Computed values

compound & symmetry & system & theory & remark & result \\
\hline
Sr3LaIr8 & #160 & - & DFT (r2SCAN) & - & average Bader volume per Sr atom 15.6 Å³; average Bader volume per La atom 19.0 Å³; average Bader volume per Ir atom 20.3 Å³ \\
Ti3Ru4Ge & #47 & neutral ruthenium vacancy defect (Vac_Ru), 1h site at (0.5, 0.5, 0.5), Ru-rich conditions & DFT (r2SCAN) & - & defect formation energy (no ionic relaxation) 2.39 eV; change in net magnetisation 0.0 μ_B \\
InCrWO6 & P-31c & - & r2SCAN+U & - & ab-plane effective electron mass 1.1 mₑ; effective electron mass in the c direction 1.6 mₑ \\
KIn2Sb2 & C2/m & - & r2SCAN+rVV10 & - & mass density 5.04 g/cm³; atomisation energy per atom 2.70 eV/atom; density of states at the Fermi level 0.17 per eV per atom \\
Hf2HgN & #194 & - & DFT (r2SCAN) & - & V/N 16.5 Å³ per atom \\
NiB & Pnma & - & DFT (r2SCAN) & - & color coordinate L* 75; a* 0.00; b* 2; C*_ab 2 \\
AlTaO4 & #88 & - & r2SCAN shifted to the HSE06 gap & - & absorption threshold for vertical transitions at α = 1 μm⁻¹ 5.33 eV; calculated E_onset − E_g 0.04 eV; absorption threshold for vertical transitions at α = 10 μm⁻¹ 5.39 eV; α_direct at λ = 589 nm 0.00 per μm; ideal solar conversion efficiency of a 0.5 micron thick PV cell without phonon-assisted absorption 0.0 % \\
Fm-3m Ag(100) on Pa-3 PdAs2(100) & - & - & r2SCAN+rVV10 & - & ideal work of separation (W_sep) 1.72 J/m2; shortest nearest-neighbour distance across the interface 2.51 Å; work function difference (Ag minus PdAs2) -0.814 eV \\
glassy Si0.74Li0.2Ca0.06O1.64 & - & - & r2SCAN+rVV10 & a learned potential made the glass; this method failed its lab check; its conductivities tend to be low & Allen-Feldman thermal conductivity at 300 K 0.927 W/mK; thermal diffusivity D at T = 300 K 0.500 mm²/s \\
Y5Ni2Au & #140 & - & DFT (r2SCAN) & - & formation energy from the elements -0.43 eV/atom \\
NbTe2 & #194 & - & r2SCAN+rVV10 & - & logarithmic volume derivative of the magnetic moment 1.91; bulk modulus 27.1 GPa \\
ZrRhPdAu & Pmmm & -1.6% uniaxial strain along [010] & DFT (r2SCAN) & - & lowest zone-center optical phonon frequency (negative if imaginary) 111.5 cm-1 \\